RhAcH6 (space group R-3m) | WC | hole effective mass (harmonic mean over directions): 0.457 mₑ
cubic Laves phase Zn2Hf | r2SCAN | unscreened free-electron (Drude) plasma energy: 4.32 eV | first (lowest) plasmon energy: 14.66 eV | plasmonic FOM (−Re ε/Im ε) at 633 nm: 0.33 | solar-weighted absorptance of an optically thick sample: 40 % | daylight transmission at 10 nm thickness: 30 % | mean imaginary dielectric constant ε₂ due to interband transitions at wavelengths of 800 to 2500 nm: 43
cubic silicon(100) covered by tetragonal lanthanum copper oxyselenide (101) | r2SCAN+rVV10 | smallest cross-interface atomic separation: 1.68 angstrom | interfacial dipole energy: -1.01 eV
nevskite (BiSe) (space group P-3m1), electron transport | r2SCAN + SOC (remark: The undoped crystal's own electrons and holes change the coefficient by 10 μV/K or more up to 10²⁰ per cm³ at 300 K, up to 10²⁰ at 600 K and up to 10²⁰ at 900 K, and the second set's often at heavier doping and lower temperature too. Those values hang on the overlap, and on giving electrons and holes the same relaxation time. r2SCAN can close a real gap. HSE06 gives these bands no gap) | Seebeck coefficient S at T = 600 K and doping concentration 1e+18 cm⁻³: -40 μV K⁻¹ | Seebeck coefficient S at T = 600 K and doping concentration 1e+19 cm⁻³: -44 μV K⁻¹ | Seebeck coefficient S at T = 600 K and doping concentration 1e+20 cm⁻³: -70 μV K⁻¹
Co8AgNiPt2 (space group P2/m), -2% uniaxial strain along [010] | HISS | DOS within ~0.4 eV of EF: 0.231 states/eV per atom | degree of spin polarisation around EF: -30.91 % | maximum atom-resolved spin moment: 2.289 μB
Pd3CoFe2 (space group Cmmm) | r2SCAN | R(450 nm): 59 % | R(550 nm): 62 % | R(633 nm): 63 % | R(650 nm): 63 %
GaZn5La6 (space group Cmmm) | r2SCAN | average volume of lanthanum atoms by Bader partitioning: 25.6 Å^3 | average volume of zinc atoms by Bader partitioning: 27.0 Å^3 | average volume of gallium atoms by Bader partitioning: 29.7 Å^3
Sr6BiAlB6O18 (space group R-3), neutral point defect V_Sr, Sr-rich | r2SCAN | energy of formation: 8.9 eV